DFT results

According to r²SCAN, NbRhIr4 (space group Cmmm) has an average atomic basin volume of niobium from Bader analysis of 11.1 Å3, an average atomic basin volume of rhodium from Bader analysis of 14.1 Å3 and an average atomic basin volume of iridium from Bader analysis of 15.6 Å3.
At the r2SCAN+rVV10 level, α-zirconium nitride bromide shows an average atomic basin volume of zirconium from Bader analysis of 11.7 Å3, an average atomic basin volume of nitrogen from Bader analysis of 15.3 Å3 and an average atomic basin volume of bromine from Bader analysis of 37.4 Å3.
According to r²SCAN, Hf3AuC2 (space group P63/mmc) has an average atomic basin volume of hafnium from Bader analysis of 12.3 Å3, an average atomic basin volume of gold from Bader analysis of 25.8 Å3 and an average atomic basin volume of carbon from Bader analysis of 14.0 Å3.
According to r2SCAN+rVV10, Rb4PaNp3S8 (space group R-3m) has an average atomic basin volume of rubidium from Bader analysis of 27.4 Å3, an average atomic basin volume of protactinium from Bader analysis of 20.9 Å3, an average atomic basin volume of neptunium from Bader analysis of 21.6 Å3 and an average atomic basin volume of sulfur from Bader analysis of 31.8 Å3.
At the r²SCAN level, MgIn4Sn (space group C2/c) shows an average atomic basin volume of magnesium from Bader analysis of 8.5 Å3, an average atomic basin volume of indium from Bader analysis of 27.8 Å3 and an average atomic basin volume of tin from Bader analysis of 34.3 Å3.
At the r2SCAN+rVV10 level, K2PaUS6 (space group P4/mmm) shows an average atomic basin volume of potassium from Bader analysis of 23.3 Å3, an average atomic basin volume of protactinium from Bader analysis of 18.4 Å3, an average atomic basin volume of uranium from Bader analysis of 18.2 Å3 and an average atomic basin volume of sulfur from Bader analysis of 32.9 Å3.
According to r2SCAN+U, YCu3Pt4O12 (space group Im-3) has an average atomic basin volume of yttrium from Bader analysis of 12.0 Å3, an average atomic basin volume of copper from Bader analysis of 10.3 Å3, an average atomic basin volume of platinum from Bader analysis of 12.5 Å3 and an average atomic basin volume of oxygen from Bader analysis of 10.2 Å3.
According to r2SCAN+U, RbNp(SO4)2 (space group P21/c) has an average atomic basin volume of rubidium from Bader analysis of 25.8 Å3, an average atomic basin volume of neptunium from Bader analysis of 18.1 Å3, an average atomic basin volume of sulfur from Bader analysis of 3.4 Å3 and an average atomic basin volume of oxygen from Bader analysis of 15.3 Å3.